First-principles data

1. Br6 In1 Ni1 V1 in P312, no. 149: SevenNet-l3i5 (machine-learned potential) (remark: not the ground state; doubtful: it relaxed to a cell whose proportions differ from the given one's by over 8%) unit cell volume 262.8 Å³, number of atoms in the cell 9